Computed values

Within r²SCAN+U, trigonal As₂CoO₆ [No. 162] (remark: without scattering by spins) is found to have a κL along a at room temperature (BTE, r2SCAN+U) of 23.79 W/(m·K), a b-axis κL at room temperature from the phonon BTE with r2SCAN+U of 23.79 W/(m·K), a κph ∥ c (300 K, BTE, r2SCAN with Hubbard U) of 12.42 W/(m·K), a largest eigenvalue of κ_lat (r2SCAN+U, phonon BTE, T = 300 K) of 23.79 W/(m·K) and an orientation-averaged κph at room temperature with all elements monoisotopic (Boltzmann transport, r2SCAN with a Hubbard U correction) of 20.02 W/(m·K).